DFT results

PET-MAD-S 1.6+D3(BJ) (machine-learned potential) predicts that rhombohedral GaIn3ScN5 (R3m, no. 160) ((0001) biaxial strain, ε = -1.5%) (remark: without LO-TO splitting) has a highest zone-center phonon of 700 cm⁻¹.
GGA-PBEsol gives rhombohedral GaAlN2 (R-3m, no. 166) (remark: without LO-TO splitting) a highest zone-center phonon of 683 cm⁻¹.
r²SCAN gives tetragonal Cr7Mo (I4/mmm, no. 139) ((001) biaxial strain, ε = -2%) (remark: without LO-TO splitting) a highest zone-center phonon of 350 cm⁻¹.
PET-OMat-S (machine-learned potential) predicts that Pb5Se4Te (P-6m2) (remark: without LO-TO splitting) has a highest zone-center phonon of 129 cm⁻¹.
vdW-DF-cx predicts that InSbCl6 (P312) (remark: without LO-TO splitting) has a highest zone-center phonon of 265 cm⁻¹.
r²SCAN gives BaAlSn (P-6m2) (remark: without LO-TO splitting) a highest zone-center phonon of 310 cm⁻¹.
r²SCAN gives orthorhombic CaH2F4 (Fddd, no. 70) (remark: without LO-TO splitting) a highest zone-center phonon of 1485 cm⁻¹.
r²SCAN predicts that rhombohedral RhGdH6 (R-3m, no. 166) (remark: without LO-TO splitting) has a highest zone-center phonon of 2051 cm⁻¹.
GGA-PBEsol predicts that orthorhombic CdCu2GeS2Se2 (Fmm2, no. 42) (remark: without LO-TO splitting) has a highest zone-center phonon of 333 cm⁻¹.
GGA-PBEsol predicts that cubic CoFeTaSi (F-43m, no. 216) (remark: without LO-TO splitting) has a highest zone-center phonon of 291 cm⁻¹.
r²SCAN predicts that monoclinic Ca4BiO13P3 (P21/m, no. 11) (remark: has imaginary modes; without LO-TO splitting) has a highest zone-center phonon of 1145 cm⁻¹.
SG4 gives CaPdAl6 (P4/mmm) (-0.8% biaxial strain in the (001) plane) (remark: without LO-TO splitting) a highest zone-center phonon of 404 cm⁻¹.